ZrHf<sub>2</sub>CN<sub>2</sub> (space group C2/c) by DFT (r2SCAN) => unit cell volume (Z = 4) 289.7 Å³, volume per atom 12.07 Å³
D8m pentavanadium trisilicide by r2SCAN-L => unit cell volume (Z = 4) 412.2 Å³
CdPbS<sub>2</sub> (space group P3m1) by PET-OMat-S (machine-learned potential) => unit cell volume 123.3 Å³, number of formula units Z 1
InCaNaF<sub>6</sub> (space group P3) by DFT (r2SCAN) => unit cell volume (Z = 1) 104.0 Å³, volume per atom 11.55 Å³
AlCdAuTe<sub>3</sub> (space group Cm) by DFT (r2SCAN) => unit cell volume 381.2 Å³, number of formula units Z 2
GaInBa<sub>4</sub> (space group P4/mmm) by r2SCAN+rVV10 => unit cell volume 269.5 Å³, number of atoms in the cell 6
Ge3Si3N8 (space group P-6) by DFT-PBEsol => unit cell volume (14 atoms) 161.0 Å³, volume per atom 11.50 Å³
L10 iron palladium by EAM (force field) => unit cell volume (Z = 1) 26.73 Å³
CClN (space group P4/nmm) by DFT (LDA) => unit cell volume 108.7 Å³, number of formula units Z 2
chromium antimonate (space group P-42<sub>1</sub>m) by r2SCAN+U => unit cell volume 130.1 Å³, number of formula units Z 2
InSc<sub>3</sub>BaN<sub>2</sub> (space group P4/nmm) by DFT (r2SCAN) => unit cell volume (Z = 2) 282.0 Å³, volume per atom 20.14 Å³
Au2HgSiS3Te (space group Cm) by rev-vdW-DF2 (remark: doubtful: it relaxed to a cell whose proportions differ from the given one's by over 8%) => unit cell volume (16 atoms) 393.4 Å³